* La3Ga2AlCr2O12 [I-42d]: r²SCAN magnetic moment 0.00 μB per formula unit
* CsCl-type LaMg: r²SCAN magnetic moment 0.00 μB/formula unit
* Cu2FeAlO4 [P312]: HSE06 (remark: another spin order may be lower) total magnetic moment per formula unit 5.00 μB
* Mg3Te2Se [Cc]: r²SCAN total moment μ_tot 0.00 μB per formula unit
* SnV2Br6 [P2/m]: r²SCAN+rVV10 net magnetic moment 0.00 μB per formula unit
* MnFeS2 [P-4m2]: N12-SX (remark: doubtful) total spin moment 1.0 μB/formula unit
* FeNi [Pm-3m]: r²SCAN M_tot per f.u. 3.83 μB
* FeCoAl2 [P4/mmm]: PBEsol net magnetic moment 0.48 μB/formula unit